DFT results

YbRe<sub>2</sub> in P6<sub>3</sub>/mmc by r2SCAN => mean Bader basin volume V<sub>Bader</sub> of Yb 14.1 Å3, mean Bader basin volume V<sub>Bader</sub> of Re 20.0 Å3
Ra<sub>2</sub>YPuO<sub>6</sub> in Fm-3m by r²SCAN+U => mean Bader basin volume V<sub>Bader</sub> of Ra 27.0 Å3, mean Bader basin volume V<sub>Bader</sub> of Y 12.0 Å3, mean Bader basin volume V<sub>Bader</sub> of Pu 14.2 Å3, mean Bader basin volume V<sub>Bader</sub> of O 14.8 Å3
Ag<sub>8</sub>Sb<sub>5</sub>As<sub>3</sub>S<sub>16</sub> in P1 by r2SCAN => mean Bader basin volume V<sub>Bader</sub> of Ag 20.1 Å3, mean Bader basin volume V<sub>Bader</sub> of Sb 21.7 Å3, mean Bader basin volume V<sub>Bader</sub> of As 19.2 Å3, mean Bader basin volume V<sub>Bader</sub> of S 23.6 Å3
CdPtF<sub>6</sub> in R-3 by r2SCAN => mean Bader basin volume V<sub>Bader</sub> of Cd 14.3 Å3, mean Bader basin volume V<sub>Bader</sub> of Pt 12.1 Å3, mean Bader basin volume V<sub>Bader</sub> of F 14.0 Å3
C30H26MnN4O4S2 in P-1 by r²SCAN+rVV10 => mean Bader basin volume V<sub>Bader</sub> of N 16.1 Å3, mean Bader basin volume V<sub>Bader</sub> of H 6.3 Å3, mean Bader basin volume V<sub>Bader</sub> of Mn 10.4 Å3, mean Bader basin volume V<sub>Bader</sub> of C 10.1 Å3, mean Bader basin volume V<sub>Bader</sub> of O 14.3 Å3, mean Bader basin volume V<sub>Bader</sub> of S 32.2 Å3
osmium oxide tetrafluoride in P2<sub>1</sub>/c by r²SCAN+rVV10 => mean Bader basin volume V<sub>Bader</sub> of Os 10.3 Å3, mean Bader basin volume V<sub>Bader</sub> of O 14.1 Å3, mean Bader basin volume V<sub>Bader</sub> of F 13.7 Å3
Zr<sub>2</sub>Rh<sub>4</sub>Zn<sub>3</sub> in C2/m by r2SCAN => mean Bader basin volume V<sub>Bader</sub> of Zr 12.5 Å3, mean Bader basin volume V<sub>Bader</sub> of Rh 18.5 Å3, mean Bader basin volume V<sub>Bader</sub> of Zn 13.0 Å3
C<sub>6</sub>H<sub>15</sub>NO<sub>2</sub> in P-1 by r²SCAN+rVV10 => mean Bader basin volume V<sub>Bader</sub> of C 8.6 Å3, mean Bader basin volume V<sub>Bader</sub> of H 6.0 Å3, mean Bader basin volume V<sub>Bader</sub> of O 16.9 Å3, mean Bader basin volume V<sub>Bader</sub> of N 13.4 Å3
Ca3RhN3 in Cmcm by r2SCAN => mean Bader basin volume V<sub>Bader</sub> of Ca 12.8 Å3, mean Bader basin volume V<sub>Bader</sub> of Rh 21.8 Å3, mean Bader basin volume V<sub>Bader</sub> of N 16.2 Å3
Na<sub>2</sub>LaTcN<sub>4</sub> in Pmn2<sub>1</sub> by r2SCAN => mean Bader basin volume V<sub>Bader</sub> of Na 9.2 Å3, mean Bader basin volume V<sub>Bader</sub> of La 22.7 Å3, mean Bader basin volume V<sub>Bader</sub> of Tc 12.5 Å3, mean Bader basin volume V<sub>Bader</sub> of N 20.1 Å3
Sc2HfCo2 in Cmmm by r2SCAN => mean Bader basin volume V<sub>Bader</sub> of Sc 17.0 Å3, mean Bader basin volume V<sub>Bader</sub> of Hf 13.8 Å3, mean Bader basin volume V<sub>Bader</sub> of Co 22.0 Å3
Mg<sub>2</sub>Rh<sub>4</sub>Pt<sub>2</sub>B in I4/mmm by r2SCAN => mean Bader basin volume V<sub>Bader</sub> of Mg 5.2 Å3, mean Bader basin volume V<sub>Bader</sub> of Rh 17.4 Å3, mean Bader basin volume V<sub>Bader</sub> of Pt 20.2 Å3, mean Bader basin volume V<sub>Bader</sub> of B 5.3 Å3
Ra<sub>2</sub>LaCu<sub>2</sub>CoO<sub>7</sub> in Pmmm by r²SCAN+U => mean Bader basin volume V<sub>Bader</sub> of Ra 25.0 Å3, mean Bader basin volume V<sub>Bader</sub> of La 17.0 Å3, mean Bader basin volume V<sub>Bader</sub> of Cu 10.5 Å3, mean Bader basin volume V<sub>Bader</sub> of Co 12.4 Å3, mean Bader basin volume V<sub>Bader</sub> of O 12.6 Å3
Hf<sub>2</sub>ZrNiPd<sub>3</sub>As<sub>4</sub> in Pm by r2SCAN => mean Bader basin volume V<sub>Bader</sub> of Hf 13.8 Å3, mean Bader basin volume V<sub>Bader</sub> of Zr 13.7 Å3, mean Bader basin volume V<sub>Bader</sub> of Ni 13.5 Å3, mean Bader basin volume V<sub>Bader</sub> of Pd 18.3 Å3, mean Bader basin volume V<sub>Bader</sub> of As 20.9 Å3
beryllium oxide in Pm-3n by r2SCAN => mean Bader basin volume V<sub>Bader</sub> of Be 1.4 Å3, mean Bader basin volume V<sub>Bader</sub> of O 15.2 Å3
Zn<sub>2</sub>Ga<sub>3</sub>Al<sub>4</sub> in C2/m by r2SCAN => mean Bader basin volume V<sub>Bader</sub> of Zn 15.8 Å3, mean Bader basin volume V<sub>Bader</sub> of Ga 18.7 Å3, mean Bader basin volume V<sub>Bader</sub> of Al 14.1 Å3
LiUF<sub>4</sub> in C2/c by r²SCAN+U => mean Bader basin volume V<sub>Bader</sub> of Li 3.1 Å3, mean Bader basin volume V<sub>Bader</sub> of U 18.6 Å3, mean Bader basin volume V<sub>Bader</sub> of F 15.1 Å3
Fr<sub>2</sub>RbBiF<sub>6</sub> in P2<sub>1</sub>/c by r2SCAN => mean Bader basin volume V<sub>Bader</sub> of Fr 42.5 Å3, mean Bader basin volume V<sub>Bader</sub> of Rb 25.3 Å3, mean Bader basin volume V<sub>Bader</sub> of Bi 17.3 Å3, mean Bader basin volume V<sub>Bader</sub> of F 18.5 Å3
Y<sub>5</sub>TiP<sub>6</sub> in C2/m by r2SCAN => mean Bader basin volume V<sub>Bader</sub> of Y 14.8 Å3, mean Bader basin volume V<sub>Bader</sub> of Ti 10.8 Å3, mean Bader basin volume V<sub>Bader</sub> of P 28.9 Å3
ordered Hf<sub>2.5</sub>Zr<sub>0.5</sub>Fe<sub>2</sub> in P4/mmm by r2SCAN => mean Bader basin volume V<sub>Bader</sub> of Hf 15.6 Å3, mean Bader basin volume V<sub>Bader</sub> of Zr 21.5 Å3, mean Bader basin volume V<sub>Bader</sub> of Fe 17.5 Å3
SrAg<sub>2</sub>AlSe<sub>4</sub> in I222 by r²SCAN+rVV10 => mean Bader basin volume V<sub>Bader</sub> of Ag 20.8 Å3, mean Bader basin volume V<sub>Bader</sub> of Sr 19.4 Å3, mean Bader basin volume V<sub>Bader</sub> of Al 5.9 Å3, mean Bader basin volume V<sub>Bader</sub> of Se 31.7 Å3
Cs<sub>2</sub>Hg<sub>2</sub>F<sub>7</sub> in P-1 by r2SCAN => mean Bader basin volume V<sub>Bader</sub> of Cs 36.3 Å3, mean Bader basin volume V<sub>Bader</sub> of Hg 17.8 Å3, mean Bader basin volume V<sub>Bader</sub> of F 16.7 Å3
Ti2Te3Se in Pm by r²SCAN+rVV10 => mean Bader basin volume V<sub>Bader</sub> of Ti 10.6 Å3, mean Bader basin volume V<sub>Bader</sub> of Te 35.3 Å3, mean Bader basin volume V<sub>Bader</sub> of Se 30.2 Å3
Cs<sub>2</sub>KLuSb<sub>2</sub> in Ibam by r²SCAN+rVV10 => mean Bader basin volume V<sub>Bader</sub> of Cs 45.0 Å3, mean Bader basin volume V<sub>Bader</sub> of K 23.1 Å3, mean Bader basin volume V<sub>Bader</sub> of Lu 19.6 Å3, mean Bader basin volume V<sub>Bader</sub> of Sb 62.7 Å3
DyAgSe<sub>2</sub> in P2<sub>1</sub>2<sub>1</sub>2<sub>1</sub> by r2SCAN => mean Bader basin volume V<sub>Bader</sub> of Ag 21.7 Å3, mean Bader basin volume V<sub>Bader</sub> of Dy 16.3 Å3, mean Bader basin volume V<sub>Bader</sub> of Se 30.6 Å3
Sc<sub>4</sub>SnSiN in Cmcm by r2SCAN => mean Bader basin volume V<sub>Bader</sub> of Sc 11.7 Å3, mean Bader basin volume V<sub>Bader</sub> of Sn 38.8 Å3, mean Bader basin volume V<sub>Bader</sub> of Si 35.6 Å3, mean Bader basin volume V<sub>Bader</sub> of N 13.7 Å3
PuK₂RbI₈ in P1̄ by r²SCAN+U => mean Bader basin volume V<sub>Bader</sub> of Rb 34.2 Å3, mean Bader basin volume V<sub>Bader</sub> of K 23.3 Å3, mean Bader basin volume V<sub>Bader</sub> of Pu 21.5 Å3, mean Bader basin volume V<sub>Bader</sub> of I 52.9 Å3
Bi<sub>3</sub>SbSe<sub>6</sub> in P2<sub>1</sub>/m by r²SCAN+rVV10 => mean Bader basin volume V<sub>Bader</sub> of Bi 24.4 Å3, mean Bader basin volume V<sub>Bader</sub> of Sb 24.7 Å3, mean Bader basin volume V<sub>Bader</sub> of Se 32.4 Å3
Ca<sub>2</sub>Rh<sub>5</sub>AlSi<sub>2</sub> in P4/mbm by r2SCAN => mean Bader basin volume V<sub>Bader</sub> of Ca 11.8 Å3, mean Bader basin volume V<sub>Bader</sub> of Rh 20.8 Å3, mean Bader basin volume V<sub>Bader</sub> of Al 8.6 Å3, mean Bader basin volume V<sub>Bader</sub> of Si 10.4 Å3
TaAuZn<sub>2</sub> in P4/mmm by r2SCAN => mean Bader basin volume V<sub>Bader</sub> of Ta 17.1 Å3, mean Bader basin volume V<sub>Bader</sub> of Au 19.1 Å3, mean Bader basin volume V<sub>Bader</sub> of Zn 13.3 Å3
C10H12CuN8O in P-1 by r²SCAN+rVV10 => mean Bader basin volume V<sub>Bader</sub> of Cu 10.6 Å3, mean Bader basin volume V<sub>Bader</sub> of C 11.0 Å3, mean Bader basin volume V<sub>Bader</sub> of O 17.7 Å3, mean Bader basin volume V<sub>Bader</sub> of N 14.0 Å3, mean Bader basin volume V<sub>Bader</sub> of H 5.3 Å3
LaZr<sub>2</sub>Pd<sub>9</sub> in P4/mmm by r2SCAN => mean Bader basin volume V<sub>Bader</sub> of La 17.8 Å3, mean Bader basin volume V<sub>Bader</sub> of Zr 12.6 Å3, mean Bader basin volume V<sub>Bader</sub> of Pd 17.6 Å3